Simulation summary

## FeRhPt (P4/nmm)
PBEsol+SOC results
remark: another spin order may be lower
total spin moment per formula unit: 2.90 μB

## orthorhombic Al2GeO5 (Pnnm, #58)
hybrid DFT (HSE06) results
total spin moment per formula unit: 0.00 μB

## SmAl2Ge2 (P-3m1)
DFT (r2SCAN) results
remark: 4f moments left out
total spin moment per formula unit: 0.00 μB

## PuAl3 (R-3m)
DFT (PBEsol) results
remark: not the ground state
total spin moment per formula unit: 5.40 μB

## tetragonal Li4Ti4NbVF30 (I4_1/a, #88)
r2SCAN+rVV10 results
total spin moment per formula unit: 0.00 μB

## orthorhombic NbMnP (Pnma, #62)
LAK results
remark: other calculations of this phase find no net moment
total spin moment per formula unit: 2.42 μB

## hexagonal BaCd2Cr6O12 (P-6, #174)
PBE+U results
remark: another spin order may be lower
total spin moment per formula unit: 18.00 μB

## CuInO3 (R3m)
DFT (r2SCAN) results
total spin moment per formula unit: 0.00 μB

## In3SbSe3 (R3m)
optB86b-vdW results
total spin moment per formula unit: 0.00 μB

## tetragonal Cu2CdGe4S10 (I-42d, #122)
DFT (r2SCAN) results
total spin moment per formula unit: 0.00 μB

## orthorhombic YFe10Ge2 (Immm, #71)
DFT (r2SCAN) results
total spin moment per formula unit: 25.06 μB

## triclinic Cu2Mn3Sn(PO4)6 (P1, #1)
r2SCAN+U results
total spin moment per formula unit: 3.00 μB